DFT results

TlIO$_4$ (thallium periodate) in No. 88, CB electrons / r²SCAN + spin-orbit coupling / Seebeck coefficient at 900 K (doping 1e+18 per cm³): -721 μV/K / Seebeck coefficient at 900 K (doping 1e+19 per cm³): -523 μV/K / Seebeck coefficient at 900 K (doping 1e+20 per cm³): -326 μV/K / Seebeck coefficient at 900 K (doping 1e+21 per cm³): -138 μV/K
Mg3Hf2TiN6 in C2/m, electrons / HSE06 + spin-orbit coupling / Seebeck coefficient at 900 K (doping 1e+18 per cm³): -658 μV/K / Seebeck coefficient at 900 K (doping 1e+19 per cm³): -460 μV/K / Seebeck coefficient at 900 K (doping 1e+20 per cm³): -266 μV/K / Seebeck coefficient at 900 K (doping 1e+21 per cm³): -99 μV/K
Cd2Os(CN)6 in P-31m, holes / r²SCAN + spin-orbit coupling / Seebeck coefficient at 900 K (doping 1e+18 per cm³): 726 μV/K / Seebeck coefficient at 900 K (doping 1e+19 per cm³): 528 μV/K / Seebeck coefficient at 900 K (doping 1e+20 per cm³): 332 μV/K / Seebeck coefficient at 900 K (doping 1e+21 per cm³): 152 μV/K
Sr2ZnZrS5 in Cmc21, electrons / HSE06 + spin-orbit coupling / Seebeck coefficient at 900 K (doping 1e+18 per cm³): -619 μV/K / Seebeck coefficient at 900 K (doping 1e+19 per cm³): -420 μV/K / Seebeck coefficient at 900 K (doping 1e+20 per cm³): -224 μV/K / Seebeck coefficient at 900 K (doping 1e+21 per cm³): -55 μV/K
In$_3$GeO$_6$ in No. 36, hole-type charge carriers / HSE06 + spin-orbit coupling / Seebeck coefficient at 900 K (doping 1e+18 per cm³): -3 μV/K / Seebeck coefficient at 900 K (doping 1e+19 per cm³): -3 μV/K / Seebeck coefficient at 900 K (doping 1e+20 per cm³): -4 μV/K / Seebeck coefficient at 900 K (doping 1e+21 per cm³): -7 μV/K
inverse spinel Mg2SnO4 in Imma, electrons / r²SCAN + spin-orbit coupling / Seebeck coefficient at 900 K (doping 1e+18 per cm³): -495 μV/K / Seebeck coefficient at 900 K (doping 1e+19 per cm³): -299 μV/K / Seebeck coefficient at 900 K (doping 1e+20 per cm³): -126 μV/K
strontium zinc silicide (SrZnSi) in No. 194, hole-type charge carriers / r²SCAN + spin-orbit coupling (remark: The undoped crystal's own electrons and holes change the coefficient by 10 μV/K or more up to 10²⁰ per cm³ at 300 K, up to 10²⁰ at 600 K and up to 10²¹ at 900 K, and the second set's often at heavier doping and lower temperature too. Those values, of which some even have their sign reversed, hang on the overlap, and on giving electrons and holes the same relaxation time. r2SCAN can close a real gap. HSE06 gives these bands no gap) / Seebeck coefficient at 900 K (doping 1e+21 per cm³): 33 μV/K
BaSiN$_2$ in No. 64, hole-type charge carriers / HSE06 + spin-orbit coupling / Seebeck coefficient at 900 K (doping 1e+18 per cm³): 745 μV/K / Seebeck coefficient at 900 K (doping 1e+19 per cm³): 547 μV/K / Seebeck coefficient at 900 K (doping 1e+20 per cm³): 352 μV/K / Seebeck coefficient at 900 K (doping 1e+21 per cm³): 172 μV/K
InSnSe3 in P-1, holes / r²SCAN + spin-orbit coupling (remark: The undoped crystal's own electrons and holes change the coefficient by 10 μV/K or more up to 10²¹ per cm³ at 300 K, up to 10²¹ at 600 K and up to 10²¹ at 900 K, and the second set's often at heavier doping and lower temperature too. Those values, of which some even have their sign reversed, hang on the overlap, and on giving electrons and holes the same relaxation time. r2SCAN can close a real gap. HSE06 gives these bands no gap) / Seebeck coefficient at 900 K (doping 1e+18 per cm³): 1 μV/K / Seebeck coefficient at 900 K (doping 1e+19 per cm³): 1 μV/K / Seebeck coefficient at 900 K (doping 1e+20 per cm³): 1 μV/K / Seebeck coefficient at 900 K (doping 1e+21 per cm³): -1 μV/K
BaGeTeO$_6$ in No. 188, hole-type charge carriers / r²SCAN + spin-orbit coupling / Seebeck coefficient at 900 K (doping 1e+18 per cm³): 843 μV/K / Seebeck coefficient at 900 K (doping 1e+19 per cm³): 645 μV/K / Seebeck coefficient at 900 K (doping 1e+20 per cm³): 447 μV/K / Seebeck coefficient at 900 K (doping 1e+21 per cm³): 252 μV/K
Ca4Bi2O in I4/mmm, electrons / r²SCAN + spin-orbit coupling (remark: The undoped crystal's own electrons and holes change the coefficient by 10 μV/K or more up to 10¹⁸ per cm³ at 900 K, and the second set's often at heavier doping and lower temperature too. Those values hang on the gap, and on giving electrons and holes the same relaxation time. r2SCAN usually makes a gap too narrow. HSE06 gives these bands a gap of 0.87 eV) / Seebeck coefficient at 900 K (doping 1e+18 per cm³): -320 μV/K / Seebeck coefficient at 900 K (doping 1e+19 per cm³): -316 μV/K / Seebeck coefficient at 900 K (doping 1e+20 per cm³): -157 μV/K
cesium lithium lead oxide (Cs$_2$Li$_{14}$Pb$_3$O$_{14}$) in No. 71, hole-type charge carriers / r²SCAN + spin-orbit coupling / Seebeck coefficient at 900 K (doping 1e+18 per cm³): 854 μV/K / Seebeck coefficient at 900 K (doping 1e+19 per cm³): 656 μV/K / Seebeck coefficient at 900 K (doping 1e+20 per cm³): 458 μV/K / Seebeck coefficient at 900 K (doping 1e+21 per cm³): 263 μV/K
C$_{10}$H$_{24}$BrN$_2$NaO$_5$ in No. 5, CB electrons / r²SCAN + spin-orbit coupling (remark: The electrons are so heavy that they may hop rather than move in bands, which the calculation assumes) / Seebeck coefficient at 900 K (doping 1e+18 per cm³): -784 μV/K / Seebeck coefficient at 900 K (doping 1e+19 per cm³): -586 μV/K / Seebeck coefficient at 900 K (doping 1e+20 per cm³): -387 μV/K / Seebeck coefficient at 900 K (doping 1e+21 per cm³): -184 μV/K
Zn$_2$SnGeP$_4$ in No. 82, CB electrons / HSE06 + spin-orbit coupling / Seebeck coefficient at 900 K (doping 1e+18 per cm³): -693 μV/K / Seebeck coefficient at 900 K (doping 1e+19 per cm³): -496 μV/K / Seebeck coefficient at 900 K (doping 1e+20 per cm³): -308 μV/K / Seebeck coefficient at 900 K (doping 1e+21 per cm³): -148 μV/K
silver zinc gallium telluride (AgZn$_2$GaTe$_4$) in No. 121, CB electrons / HSE06 + spin-orbit coupling / Seebeck coefficient at 900 K (doping 1e+18 per cm³): -387 μV/K / Seebeck coefficient at 900 K (doping 1e+19 per cm³): -210 μV/K / Seebeck coefficient at 900 K (doping 1e+20 per cm³): -134 μV/K
Zr3Pd4Bi4 in I-42m, electrons / HSE06 + spin-orbit coupling / Seebeck coefficient at 900 K (doping 1e+18 per cm³): -174 μV/K / Seebeck coefficient at 900 K (doping 1e+19 per cm³): -330 μV/K / Seebeck coefficient at 900 K (doping 1e+20 per cm³): -235 μV/K / Seebeck coefficient at 900 K (doping 1e+21 per cm³): -121 μV/K
scandium rhodium fluoride (ScRhF$_6$) in No. 148, hole-type charge carriers / r²SCAN + spin-orbit coupling (remark: The holes are so heavy that they may hop rather than move in bands, which the calculation assumes) / Seebeck coefficient at 900 K (doping 1e+18 per cm³): 907 μV/K / Seebeck coefficient at 900 K (doping 1e+19 per cm³): 709 μV/K / Seebeck coefficient at 900 K (doping 1e+20 per cm³): 510 μV/K / Seebeck coefficient at 900 K (doping 1e+21 per cm³): 312 μV/K
Sr2InSbO6 in P21/c, holes / HSE06 + spin-orbit coupling / Seebeck coefficient at 900 K (doping 1e+18 per cm³): 820 μV/K / Seebeck coefficient at 900 K (doping 1e+19 per cm³): 622 μV/K / Seebeck coefficient at 900 K (doping 1e+20 per cm³): 424 μV/K / Seebeck coefficient at 900 K (doping 1e+21 per cm³): 229 μV/K
barium silver bismuth telluride (BaAgBiTe$_3$) in No. 11, CB electrons / r²SCAN + spin-orbit coupling (remark: The undoped crystal's own electrons and holes change the coefficient by 10 μV/K or more up to 10¹⁹ per cm³ at 600 K and up to 10²⁰ at 900 K, and the second set's often at heavier doping and lower temperature too. Those values hang on the gap, and on giving electrons and holes the same relaxation time. r2SCAN usually makes a gap too narrow. HSE06 gives these bands a gap of 0.54 eV) / Seebeck coefficient at 900 K (doping 1e+18 per cm³): -120 μV/K / Seebeck coefficient at 900 K (doping 1e+19 per cm³): -147 μV/K / Seebeck coefficient at 900 K (doping 1e+20 per cm³): -148 μV/K / Seebeck coefficient at 900 K (doping 1e+21 per cm³): -31 μV/K
BiSiF$_7$ in No. 4, hole-type charge carriers / HSE06 + spin-orbit coupling / Seebeck coefficient at 900 K (doping 1e+18 per cm³): 739 μV/K / Seebeck coefficient at 900 K (doping 1e+19 per cm³): 540 μV/K / Seebeck coefficient at 900 K (doping 1e+20 per cm³): 342 μV/K / Seebeck coefficient at 900 K (doping 1e+21 per cm³): 148 μV/K
Ca4Te2SeS in P2/m, holes / r²SCAN + spin-orbit coupling / Seebeck coefficient at 900 K (doping 1e+18 per cm³): 568 μV/K / Seebeck coefficient at 900 K (doping 1e+19 per cm³): 373 μV/K / Seebeck coefficient at 900 K (doping 1e+20 per cm³): 196 μV/K / Seebeck coefficient at 900 K (doping 1e+21 per cm³): 84 μV/K
magnesium cadmium telluride (MgCdTe$_2$) in No. 156, CB electrons / HSE06 + spin-orbit coupling / Seebeck coefficient at 900 K (doping 1e+18 per cm³): -639 μV/K / Seebeck coefficient at 900 K (doping 1e+19 per cm³): -441 μV/K / Seebeck coefficient at 900 K (doping 1e+20 per cm³): -247 μV/K / Seebeck coefficient at 900 K (doping 1e+21 per cm³): -83 μV/K
Mg2ZnP2 in P3m1, electrons / r²SCAN + spin-orbit coupling / Seebeck coefficient at 900 K (doping 1e+18 per cm³): -653 μV/K / Seebeck coefficient at 900 K (doping 1e+19 per cm³): -456 μV/K / Seebeck coefficient at 900 K (doping 1e+20 per cm³): -265 μV/K / Seebeck coefficient at 900 K (doping 1e+21 per cm³): -112 μV/K
LiBH4 in Pnma, holes / HSE06 + spin-orbit coupling / Seebeck coefficient at 900 K (doping 1e+18 per cm³): 871 μV/K / Seebeck coefficient at 900 K (doping 1e+19 per cm³): 673 μV/K / Seebeck coefficient at 900 K (doping 1e+20 per cm³): 475 μV/K / Seebeck coefficient at 900 K (doping 1e+21 per cm³): 281 μV/K